First-principles data

r²SCAN gives α-Ti₂Se a bulk modulus of 133 GPa.

r²SCAN predicts that SrPd2S4 (space group P21/m) has a bulk modulus of 56 GPa.